With r2SCAN+rVV10, we obtain for BiAlS (C2/m, monoclinic) a hyperbolic window width of 2.38 eV and an average interband dielectric loss factor ε″ over the 800–2500 nm band of 0.96.
With r²SCAN, we obtain for the Y 3d photoelectron line of orthorhombic yttrium(III) fluoride (Pnma, orthorhombic) (reference: yttrium, in space group 194) a binding energy with respect to the top of the valence band of 154.81 eV, a ΔBE of -0.99 eV, a ΔBE (initial-state contribution) of -4.33 eV and a core-hole screening contribution to the binding energy shift of 3.34 eV.
With r2SCAN+U, we obtain for NiCoIr<sub>2</sub>O<sub>6</sub> (Pmn2<sub>1</sub>, orthorhombic) an E<sub>f</sub> of -1.05 eV atom⁻¹.
With r²SCAN, we obtain for VMn4Al3 (P4/mmm) a mean V Bader volume of 11.8 Å^3, a mean Mn Bader volume of 15.8 Å^3 and a mean Al Bader volume of 12.5 Å^3.
With r2SCAN+rVV10, we obtain for Ag<sub>2</sub>MnSnTe<sub>4</sub> (Pmn2<sub>1</sub>, orthorhombic) a principal component of the electric field gradient at the silver site of -2.69 ×10²¹ V/m², an Ag-site field-gradient asymmetry parameter of 0.41, a principal component of the electric field gradient at the manganese site of 0.86 ×10²¹ V/m², a Mn-site field-gradient asymmetry parameter of 0.59, a size of the Mn NMR quadrupolar coupling C<sub>Q</sub> of 6.83 MHz and a max. NQR freq. (Mn) of 1.93 MHz.
Calculations on a P4/mmm TaRu(101)/F-43m zinc telluride (100) stack with r2SCAN+rVV10 (remark: this method failed a lab check: work of separation) yield a work of interfacial separation of 1.93 J m-2.
Calculations on the 119Sn Mössbauer spectrum of Mg3Ru2ZnSn3 (P-62m) with r²SCAN yield an isomer shift (IS) at the Sn site relative to CaSnO<sub>3</sub> or SnO<sub>2</sub> of 1.64 mm/s, a ΔE<sub>Q</sub>(Sn) of 0.70 mm/s, a principal component of the electric field gradient at the tin site of -8.36 ×10²¹ V/m² and a Sn-site field-gradient asymmetry parameter of 0.32.
Calculations on BaAuGe (P6<sub>3</sub>/mmc, hexagonal) with r²SCAN yield an imaginary part of the interband dielectric function at 3 eV of 2.9 and an imaginary part of the interband dielectric function at 5 eV of 6.4.